tetragonal Ag<sub>4</sub>SeF<sub>3</sub> [I4/mmm] by r²SCAN => interband imaginary permittivity ε″ at 0.5 eV 4.0, interband imaginary permittivity ε″ at 0.75 eV 0.66, interband imaginary permittivity ε″ at 1 eV 0.13, interband imaginary permittivity ε″ at 1.25 eV 3.3, interband imaginary permittivity ε″ at 1.5 eV 6.5, interband imaginary permittivity ε″ at 2 eV 1.2
ScMg2Au4Al [R-3m] by r²SCAN => interband imaginary permittivity ε″ at 3 eV 9.3, interband imaginary permittivity ε″ at 5 eV 3.9
orthorhombic Ca<sub>3</sub>Pd<sub>4</sub>Si<sub>4</sub> [Immm] by r²SCAN => interband imaginary permittivity ε″ at 3 eV 6.2, interband imaginary permittivity ε″ at 5 eV 5.9
tetragonal CoPaON [P4/mmm] by r²SCAN => interband imaginary permittivity ε″ at 3 eV 8.3, interband imaginary permittivity ε″ at 5 eV 3.8
La4AgSnO [Cmcm, orthorhombic] by r²SCAN => interband imaginary permittivity ε″ at 0.5 eV 53, interband imaginary permittivity ε″ at 0.75 eV 40, interband imaginary permittivity ε″ at 1 eV 27, interband imaginary permittivity ε″ at 1.25 eV 26, interband imaginary permittivity ε″ at 1.5 eV 21, interband imaginary permittivity ε″ at 2 eV 12
orthorhombic HfNiB<sub>4</sub> [Pbam] by r²SCAN => interband imaginary permittivity ε″ at 3 eV 10, interband imaginary permittivity ε″ at 5 eV 10
tetragonal Ca<sub>2</sub>Rh<sub>4</sub>InAs<sub>3</sub> [P-4m2] by r²SCAN => interband imaginary permittivity ε″ at 3 eV 7.3, interband imaginary permittivity ε″ at 5 eV 6.9
EuNi2Cu3 [P6/mmm] by r²SCAN => interband imaginary permittivity ε″ at 3 eV 12, interband imaginary permittivity ε″ at 5 eV 4.8
orthorhombic Ti<sub>4</sub>PtN<sub>2</sub> [Cmcm] by r²SCAN => interband imaginary permittivity ε″ at 3 eV 13, interband imaginary permittivity ε″ at 5 eV 9.6
rhombohedral SrPdPtIn [R3m] by r²SCAN => interband imaginary permittivity ε″ at 3 eV 6.4, interband imaginary permittivity ε″ at 5 eV 3.8
SrIrZnGa2 [P4/mmm] by r²SCAN => interband imaginary permittivity ε″ at 3 eV 16, interband imaginary permittivity ε″ at 5 eV 8.7
orthorhombic Mg<sub>2</sub>Pd<sub>3</sub>Si [Cmmm] by r²SCAN => interband imaginary permittivity ε″ at 3 eV 7.5, interband imaginary permittivity ε″ at 5 eV 6.0